DFT results

amorphous Si80B20 oxynitride with 26% N | r2SCAN+rVV10 (remark: a learned potential made the glass; the cells have voids) | S_vib(300 K) 1.49 k_B per atom | zero-point energy (ZPE) 112 meV atom⁻¹
Si24Ba14.1O62 glass | r2SCAN+rVV10 (remark: a learned potential made the glass) | S_vib(300 K) 2.37 k_B per atom | zero-point energy (ZPE) 85.5 meV atom⁻¹
amorphous Si89N11 at 2.512 g/cm³ | r2SCAN+rVV10 (remark: a learned potential made the glass) | S_vib(300 K) 2.27 k_B per atom | zero-point energy (ZPE) 67.4 meV atom⁻¹
amorphous Si86C14 at 2.503 g/cm³ | r2SCAN+rVV10 (remark: a learned potential made the glass) | S_vib(300 K) 2.16 k_B per atom | zero-point energy (ZPE) 69.0 meV atom⁻¹
Hf16.1Al10.5Si8.4O64.9 glass | r2SCAN+rVV10 (remark: a learned potential made the glass) | S_vib(300 K) 2.01 k_B per atom | zero-point energy (ZPE) 83.2 meV atom⁻¹
glassy Te64Sb21Si15 | r2SCAN+rVV10 (remark: a learned potential made the glass) | S_vib(300 K) 5.58 k_B per atom | zero-point energy (ZPE) 23.1 meV atom⁻¹
SbSeS glass (atomic ratio Sb:Se:S = 34:37:29) | r2SCAN+rVV10 (remark: a learned potential made the glass) | S_vib(300 K) 4.92 k_B per atom | zero-point energy (ZPE) 26.9 meV atom⁻¹
NiFeB glass (atomic ratio Ni:Fe:B = 60:15:25) | r2SCAN meta-GGA (remark: a learned potential made the glass) | S_vib(300 K) 2.98 k_B per atom | zero-point energy (ZPE) 49.8 meV atom⁻¹